Calculated properties

## PtSeS [#156]
r²SCAN+rVV10 results
total magnetic moment: 0.00 μB per formula unit

## Co$_3$Rh$_5$ [#123]
r2SCAN meta-GGA results
total magnetic moment: 9.03 μB per formula unit

## Zr$_3$P [#62]
r2SCAN meta-GGA results
total magnetic moment: 0.00 μB per formula unit

## Ta$_2$Si [#140]
r²SCAN+rVV10 results
total magnetic moment: 0.00 μB per formula unit